When CrB-type ZrPt is calculated with LAK, the volume of the conventional unit cell is 158.3 Å³ and the number of formula units Z is 4. We ran DFT-PBE on ordered Mg$_{0.25}$Zn$_{0.75}$O (Amm2) and found that its conventional cell volume (16 atoms) is 206.4 Å³ and its volume per atom is 12.90 Å³. When Co$_{3}$MnNbTe$_{4}$ (Cm) is calculated with DFT (r2SCAN), the unit cell volume is 395.1 Å³ and the number of atoms in the cell is 18. When AlTlBi$_{2}$ (I$\bar{4}$2d) is calculated with hybrid DFT (HSE06), the unit cell volume (16 atoms) is 577.5 Å³.